Computed values

SrCaSn2O6 [Pmn21]
functional: DFT (r2SCAN)
ρ_calc: 5.928 g/cm³
mean distance to the closest neighbouring atom: 2.137 Å
lattice parameter a: 8.004 Å
lattice parameter b: 5.729 Å
unit-cell edge length c: 5.634 Å
average distance from the Sn site to its 6 nearest neighbors: 2.068 Å